| compound | space group | method | unit cell volume [Å³] | number of atoms in the cell |
|---|---|---|---|---|
| Ir4B5 | C2/m | GGA-PBE | 190.3 | 18 |